formula & symmetry & theory & result \\
\hline
Fe$_4$Co$_3$O$_2$ (iron cobalt oxide) & I4/mmm, #139 & PBE & unit cell volume (Z = 2) 194.2 Å³; volume per atom 10.79 Å³ \\
CsLi$_3$Br$_4$ (cesium lithium bromide) & Pm$\bar{3}$m, #221 & AM05 & unit cell volume (8 atoms) 257.8 Å³ \\
BaPuO$_2$N & P4/mmm, #123 & r2SCAN & unit cell volume 81.75 Å³; number of atoms in the cell 5; volume per atom 16.35 Å³ \\
sphalerite-type cadmium(II) selenide & - & Stillinger-Weber (force field) & unit cell volume 221.4 Å³; number of atoms in the cell 8; volume per atom 27.68 Å³ \\
CsLiZnSe$_2$ (cesium lithium zinc selenide) & I$\bar{4}$m2, #119 & r2SCAN & unit cell volume 260.0 Å³; number of formula units Z 2 \\
ScBr3Cl2 & C2/m & r2SCAN+rVV10 & unit cell volume 334.3 Å³; number of atoms in the cell 12; volume per atom 27.86 Å³ \\
Sr2Ca3As3 & P63/mcm & r2SCAN+rVV10 & unit cell volume 458.6 Å³; number of formula units Z 2 \\
YNiCu intermetallic & P$\bar{6}$m2, #187 & HSE06 & unit cell volume 53.39 Å³; number of atoms in the cell 3; volume per atom 17.80 Å³ \\
Tl4SnS4 & P21/c & r2SCAN+rVV10 & unit cell volume 1016 Å³; number of atoms in the cell 36 \\
Cs$_4$Si$_3$Te$_3$ & Fmm2, #42 & PET-OMAD-S (machine-learned potential) & unit cell volume (40 atoms) 1616 Å³ \\
B2 PtAl & Pm-3m & MACE-MPA-0 (machine-learned potential) & unit cell volume 29.16 Å³; number of formula units Z 1; volume per atom 14.58 Å³ \\
Ta$_4$WGa$_3$C (tantalum tungsten gallium carbide) & P6$_3$22, #182 & r2SCAN & unit cell volume 266.9 Å³; number of formula units Z 2 \\
BaSr$_3$SiGe$_3$ & Pmm2, #25 & PET-MAD-S 1.6 (machine-learned potential) & unit cell volume 237.1 Å³; number of formula units Z 1 \\
Sr$_3$BiMnO$_6$ (strontium bismuth manganese oxide) & P2$_1$/c, #14 & r2SCAN+U & unit cell volume 674.1 Å³; number of atoms in the cell 44 \\
Cu2InAlO4 & C2/m & RPBE & unit cell volume (16 atoms) 202.4 Å³ \\
L11 NiCu & R$\bar{3}$m, #166 & PET-OMat-S (machine-learned potential) & unit cell volume (hexagonal axes, Z = 3) 66.99 Å³ \\